Calculated properties

1. Sn3Si5 (No. 156), gallium replacing silicon (site 4 of 5), 1 of 20 replaced: LAK (remark: doubtful: it includes the strain energy of another functional's geometry) substitution energy -0.29 eV
2. In5AlP5As (No. 156), gallium replacing aluminum, 1 of 4 replaced: r²SCAN substitution energy 0.51 eV
3. β-Ti3Au (Pm-3n), In substituting for Au, 1 in 8: GGA-PBEsol substitution energy 0.87 eV
4. HfTi3Si4 (No. 6), scandium replacing hafnium, 1 of 4 replaced: PET-OMat-S (machine-learned potential) substitution energy 0.08 eV
5. Ge2As2Te5 (No. 164), bismuth replacing tellurium (next to 6 Ge), 1 of 20 replaced: LDA (remark: doubtful: it includes the strain energy of another functional's geometry) substitution energy 0.78 eV
6. B20 rhodium silicide, antimony replacing silicon, 1 of 16 replaced: GGA-PBE (remark: doubtful) substitution energy 1.92 eV
7. TiTa3C4 (No. 47), hafnium replacing tantalum (site 2 of 2), 1 of 12 replaced: GGA-PBE substitution energy -0.63 eV